When RbCaI₃ (space group Pnma, #62) is calculated with diffusion Monte Carlo on cohesion (with LDA's fixed nodes), the DMC cohesive energy is 3.16 eV/atom.
We ran diffusion Monte Carlo on cohesion (with LDA's fixed nodes) on α-quartz silicon dioxide (space group P3₁21, #152) and found that its DMC cohesive energy is 6.50 eV/atom. Experimentally, it has a cohesive energy of 1857 kJ/mol, or 6.416 eV per atom (α-quartz, 298 K, atomisation enthalpy at 25 °C).
We ran diffusion Monte Carlo on cohesion (with LDA's fixed nodes) on Sr2Ca(PO4)2 (space group R-3m) and found that its DMC cohesive energy is 5.79 eV/atom.
We ran diffusion Monte Carlo on cohesion (with LDA's fixed nodes) on SrAlSiN₃ (space group P2₁, #4) and found that its DMC cohesive energy is 5.52 eV/atom.